Calculated properties

ordered K1.5Li0.5ZrTe3 (C2/m, #12) by r2SCAN+rVV10 -> zz component of the Li electric-field-gradient tensor in its principal axis system -0.012 ×10²¹ V/m², electric field gradient asymmetry η at the lithium nucleus 0.40, size of the Li NMR quadrupolar coupling CQ 0.011 MHz, highest-frequency Li NQR line 0.006 MHz, zz component of the Zr electric-field-gradient tensor in its principal axis system -0.76 ×10²¹ V/m², electric field gradient asymmetry η at the zirconium nucleus 0.13
ScNiAu2 (I-4m2, #119) by DFT-r2SCAN -> zz component of the Sc electric-field-gradient tensor in its principal axis system 0.03 ×10²¹ V/m², zz component of the Ni electric-field-gradient tensor in its principal axis system -1.16 ×10²¹ V/m², electric field gradient asymmetry η at the nickel nucleus 0.00, size of the Ni NMR quadrupolar coupling CQ 4.54 MHz, highest-frequency Ni NQR line 2.27 MHz
La2MgO4 (I4/mmm, #139) by DFT-r2SCAN -> zz component of the La electric-field-gradient tensor in its principal axis system -17.3 ×10²¹ V/m², electric field gradient asymmetry η at the lanthanum nucleus 0.00, size of the La NMR quadrupolar coupling CQ 86.2 MHz, highest-frequency La NQR line 18.5 MHz, zz component of the Mg electric-field-gradient tensor in its principal axis system 3.54 ×10²¹ V/m², electric field gradient asymmetry η at the magnesium nucleus 0.00
FePd6Ag3 (P21/m, #11) by DFT-r2SCAN -> zz component of the Fe electric-field-gradient tensor in its principal axis system -1.26 ×10²¹ V/m², electric field gradient asymmetry η at the iron nucleus 0.41
Co3Ni3Ir (P63/m, #176) by DFT-r2SCAN -> zz component of the Co electric-field-gradient tensor in its principal axis system 3.98 ×10²¹ V/m², electric field gradient asymmetry η at the cobalt nucleus 0.24, size of the Co NMR quadrupolar coupling CQ 40.5 MHz, highest-frequency Co NQR line 8.62 MHz, zz component of the Ni electric-field-gradient tensor in its principal axis system -1.00 ×10²¹ V/m², electric field gradient asymmetry η at the nickel nucleus 0.01
SiPBr (Pmn21) by r2SCAN+rVV10 -> zz component of the Si electric-field-gradient tensor in its principal axis system 2.72 ×10²¹ V/m², electric field gradient asymmetry η at the silicon nucleus 0.16, zz component of the P electric-field-gradient tensor in its principal axis system -6.53 ×10²¹ V/m², electric field gradient asymmetry η at the phosphorus nucleus 0.02, zz component of the Br electric-field-gradient tensor in its principal axis system 47.7 ×10²¹ V/m², electric field gradient asymmetry η at the bromine nucleus 0.07
HfTiCSb (P63mc, #186) by DFT-r2SCAN -> zz component of the Hf electric-field-gradient tensor in its principal axis system 9.36 ×10²¹ V/m², electric field gradient asymmetry η at the hafnium nucleus 0.00, size of the Hf NMR quadrupolar coupling CQ 763 MHz, highest-frequency Hf NQR line 163 MHz, zz component of the Ti electric-field-gradient tensor in its principal axis system 1.06 ×10²¹ V/m², electric field gradient asymmetry η at the titanium nucleus 0.00
Pd6Ge2S (P-62m, #189) by DFT-r2SCAN -> zz component of the Ge electric-field-gradient tensor in its principal axis system 10.9 ×10²¹ V/m², electric field gradient asymmetry η at the germanium nucleus 0.00, size of the Ge NMR quadrupolar coupling CQ 51.6 MHz, highest-frequency Ge NQR line 8.60 MHz, zz component of the S electric-field-gradient tensor in its principal axis system -5.87 ×10²¹ V/m², electric field gradient asymmetry η at the sulfur nucleus 0.00